r2SCAN run on La3NiGa [C2/m] finished: cell volume V = 524.4 Å³, number of atoms in the cell = 20, volume per atom = 26.22 Å³
LDA run on Ag3Cu2NiSn2 [Amm2, #38] finished: cell volume V = 245.2 Å³, number of formula units Z = 2, volume per atom = 15.33 Å³
PET-OMat-S (machine-learned potential) run on GaNiZn [Amm2, #38] finished: cell volume V (12 atoms) = 183.2 Å³, volume per atom = 15.27 Å³
MACE-MPA-0 (machine-learned potential) run on orthorhombic LaGaO3 [Pnma] finished: cell volume V = 243.9 Å³, number of atoms in the cell = 20, volume per atom = 12.19 Å³
r2SCAN run on C8MoNbSi2Ti4 [Pm, #6] finished: cell volume V (Z = 1) = 199.5 Å³, volume per atom = 12.47 Å³
r2SCAN+D4 run on I2LaO2Y [P4mm, #99] finished: cell volume V = 152.3 Å³, number of atoms in the cell = 6, volume per atom = 25.39 Å³
PBEsol run on AlAsInP [Pmm2, #25] finished: cell volume V = 96.10 Å³, number of formula units Z = 1
r2SCAN+U run on Fe9O16Ti3 [C2, #5] finished: cell volume V (112 atoms) = 1235 Å³, volume per atom = 11.03 Å³
optB88-vdW run on HfN3Ti2 [P-3m1, #164] finished: cell volume V = 61.76 Å³, number of atoms in the cell = 6
rev-vdW-DF2 run on Ta8Te3 [R-3m, #166] finished: cell volume V (hexagonal axes, Z = 3) = 652.0 Å³, volume per atom = 19.76 Å³
r2SCAN+U run on Br6Cs2LiPu [P-3m1, #164] finished: cell volume V = 362.9 Å³, number of atoms in the cell = 10
r2SCAN run on Sr2ScAuO6 [Fm-3m] finished: cell volume V = 517.5 Å³, number of formula units Z = 4, volume per atom = 12.94 Å³
r2SCAN run on Cd24O32VZn7 [Cm, #8] finished: cell volume V = 1933 Å³, number of atoms in the cell = 128, volume per atom = 15.10 Å³
PBEsol run on AsGe3MoV [Cm, #8] finished: cell volume V (24 atoms) = 352.1 Å³
PBE run on Au2PdSn [P-6m2, #187] finished: cell volume V = 86.52 Å³, number of atoms in the cell = 4
PBEsol run on ZnBi2O6 [C2] finished: cell volume V (Z = 2) = 230.7 Å³
r2SCAN+U run on MgMnMo3O8 [P63mc] finished: cell volume V = 291.7 Å³, number of formula units Z = 2
PBEsol run on CHf2N2Ti [P3m1, #156] finished: cell volume V = 65.84 Å³, number of atoms in the cell = 6, volume per atom = 10.97 Å³
r2SCAN run on Li2LuTl [Fm-3m, #225] finished: cell volume V = 302.4 Å³, number of atoms in the cell = 16
r2SCAN run on Ga8Rh3Tm3 [Immm, #71] finished: cell volume V (28 atoms) = 487.5 Å³
PET-OMat-S (machine-learned potential) run on Ni3Au2CuSn6 [P-3m1] finished: cell volume V (12 atoms) = 233.9 Å³, volume per atom = 19.49 Å³
r2SCAN run on AgAuHf2 [Pmma, #51] finished: cell volume V (8 atoms) = 154.1 Å³
vdW-DF-C09 run on GaSTeTl [P3m1, #156] finished: cell volume V (Z = 2) = 230.2 Å³
PET-MAD-S 1.6 (machine-learned potential) run on Hg2Pb4SnTe8Zn [C2/m, #12] finished: cell volume V = 1009 Å³, number of formula units Z = 2